DFT (r2SCAN) run on MgAg6Zn8 in R-3 finished: L* (CIELAB colour) = 89, colour parameter a* = 2, b* = 1, chroma (C*_ab) = 2
DFT (r2SCAN) run on La3CoGe in P21/m finished: L* (CIELAB colour) = 78, colour parameter a* = -2, b* = 0.00, chroma (C*_ab) = 2
DFT (r2SCAN) run on ordered NbGa0.5Al0.5 in P21/m finished: L* (CIELAB colour) = 76, colour parameter a* = 1, b* = 3, chroma (C*_ab) = 3
DFT (r2SCAN) run on Sc4SnSbN2 in P-6m2 finished: L* (CIELAB colour) = 78, colour parameter a* = 0.00, b* = 6, chroma (C*_ab) = 6
DFT (r2SCAN) run on BaMgGa2Sn2 in P-3m1 finished: L* (CIELAB colour) = 85, colour parameter a* = -3, b* = 0.00, chroma (C*_ab) = 3
DFT (r2SCAN) run on SrLaAu in Cmcm finished: L* (CIELAB colour) = 84, colour parameter a* = -2, b* = 10, chroma (C*_ab) = 11
DFT (r2SCAN) run on TiNi6In in P4/mmm finished: L* (CIELAB colour) = 84, colour parameter a* = 2, b* = 4, chroma (C*_ab) = 5
DFT (r2SCAN) run on Y3Pt2 in R-3 finished: L* (CIELAB colour) = 78, colour parameter a* = -2, b* = 11, chroma (C*_ab) = 11
DFT (r2SCAN) run on MgAu7 in I4/mmm finished: L* (CIELAB colour) = 86, colour parameter a* = 11, b* = 22, chroma (C*_ab) = 25
DFT (r2SCAN) run on 3R-CaSi2 in R-3m finished: L* (CIELAB colour) = 71, colour parameter a* = -1, b* = -5, chroma (C*_ab) = 5
DFT (r2SCAN) run on Sr2AgSn in Fm-3m finished: L* (CIELAB colour) = 73, colour parameter a* = 8, b* = -12, chroma (C*_ab) = 14
DFT (r2SCAN) run on Y2AsS in R-3m finished: L* (CIELAB colour) = 47, colour parameter a* = -6, b* = -16, chroma (C*_ab) = 17
DFT (r2SCAN) run on RbOsIrP2 in I-4m2 finished: L* (CIELAB colour) = 68, colour parameter a* = 2, b* = -3, chroma (C*_ab) = 4
r²SCAN+rVV10 run on MgSn2Bi in P21/m finished: L* (CIELAB colour) = 89, colour parameter a* = -1, b* = 3, chroma (C*_ab) = 3
DFT (r2SCAN) run on LaPdGa in Pnma finished: L* (CIELAB colour) = 77, colour parameter a* = 0.00, b* = 4, chroma (C*_ab) = 4
DFT (r2SCAN) run on LaYAu4 in P4/mmm finished: L* (CIELAB colour) = 73, colour parameter a* = 8, b* = -2, chroma (C*_ab) = 8